Computed values

| compound | space group | method | conventional cell volume (Z = 1) [Å³] | volume per atom [Å³] |
|---|---|---|---|---|
| Zr3Ir2PdAl3 | P-62m | r²SCAN | 156.6 | 17.40 |